With r2SCAN meta-GGA, we obtain for Sr$_2$(PO$_4$)Cl (space group Pbcm) a formation enthalpy of -3.13 eV per atom.
Calculations on Ni$_{14}$CuGe (space group Amm2) with r2SCAN meta-GGA yield a calculated energy gap of 0.00 eV.
Calculations on NbGe$_2$(0001) (P6$_2$22) deposited on Pd(111) (Fm$\bar{3}$m) with r2SCAN+rVV10 yield a separation work of 4.36 J/m^2, a d$_{min}$ (film–substrate) of 2.53 Å and a contact potential difference V$_{CPD}$ of -1.17 eV.
Calculations on Be$_2$Ge$_2$As$_3$P (space group C2) with HSE06 with spin–orbit coupling yield a ratio of electrical conductivity to relaxation time along the highest-conductivity axis at 600 K without doping of 3e-05 ×10¹⁸ per Ω m s, a ratio of electrical conductivity to relaxation time along the highest-conductivity axis at 900 K without doping of 0.0035 ×10¹⁸ per Ω m s, a σ$_2$/τ (undoped, 600 K) of 2.5e-05 ×10¹⁸ per Ω m s, a σ$_2$/τ (undoped, 900 K) of 0.0030 ×10¹⁸ per Ω m s, a σ$_3$/τ (undoped, 600 K) of 1.5e-05 ×10¹⁸ per Ω m s and a σ$_3$/τ (undoped, 900 K) of 0.0019 ×10¹⁸ per Ω m s.
With r2SCAN+rVV10, we obtain for C$_{12}$H$_8$FeN$_{10}$(100) (space group C2/m) (top layer H, then H, C, C, CH, N and C) a depth of empty surface states below the conduction band minimum of 0.10 eV and a direction-averaged surface stress (tensile positive) of 0.0 N/m.
Calculations on antisite Ta on the Lu sublattice (Ta$_{Lu}$) in M-type LuTaO$_4$ with the study of a defect (r2SCAN, against HSE06's band edges) yield a defect formation energy at mid-gap under the most favorable growth conditions of -1.22 eV.
With r2SCAN meta-GGA, we obtain for PtCuSi (space group Pnma) a C$_{abs}$/V of a small sphere in water (400–700 nm) of 17 μm²/μm³ and a C$_{abs}$/V of a small sphere in water (700–1350 nm) of 6.1 μm²/μm³.
With r2SCAN meta-GGA, we obtain for La$_2$Ir$_3$AgSb$_4$ (space group P$\bar{4}$m2) an ε$_1$ at 633 nm of 4.0 and an imaginary part of the dielectric constant at a wavelength of 633 nm of 12.
Calculations on Mn$_3$CrO$_8$ (space group R$\bar{3}$m) with r2SCAN+U+rVV10 yield a distance to the convex hull of 119 meV per atom and a crystal density of 4.56 g/cc.
Calculations on Ti$_3$AlN(100) (Pm$\bar{3}$m) deposited on CoAl(110) (Pm$\bar{3}$m) with r2SCAN+rVV10 yield a separation work of 3.58 J/m^2, a d$_{min}$ (film–substrate) of 2.40 Å and a contact potential difference V$_{CPD}$ of -0.87 eV.
Calculations on Sc$_4$AsO$_2$ (space group Cccm) with r2SCAN meta-GGA yield a formation enthalpy of -2.20 eV per atom.
With r2SCAN meta-GGA, we obtain for La5Fe2Ag (space group I4/mcm) a largest spin magnetic moment in an atom-centered sphere of 2.60 μB and an energy of the most stable non-altermagnetic spin configuration with respect to the most stable altermagnetic one of -43 meV per magnetic atom.
With r2SCAN meta-GGA, we obtain for Cm$_2$O$_2$(CN$_2$) (space group P$\bar{3}$m1) a distance to the convex hull of 0.0 meV per atom, a cohesive energy of 6.53 eV per atom, a crystal density of 8.79 g/cc, a total magnetic moment of 0.00 μB per formula unit and a formation enthalpy with spin-orbit coupling of -2.160 eV per atom.
Calculations on goethite (FeO(OH)) (space group Pnma) (at 600 K) with r2SCAN+U yield a median mean free path of heat-carrying phonons of 17 nm, a thermal-conductivity-weighted median phonon group velocity of 3.7 km s⁻¹ and a median phonon lifetime (heat-carrying modes) of 4.1 ps.
Calculations on CrAsS (space group Pca2$_1$) with r2SCAN meta-GGA yield an electron DOS effective mass of 1.6 m_e, an electron effective density of states (Nc) at 300 K of 5.3e+19 cm^-3, a splitting between the lowest CB and the next like-spin CB of 0.00 eV, an energy offset to the CBM of the other spin channel of 0.23 eV, a hole eff. mass of 0.80 m_e and a m*$_{DOS}$,h of 2.0 m_e.
With r2SCAN+rVV10, we obtain for ordered Ta$_{0.5}$Nb$_{0.5}$Se$_2$ (space group C2/m) a L* of 64, a CIELAB red-green coordinate a* of 9, a CIE b* of 16 and a colour coordinate C* (CIELAB) of 19.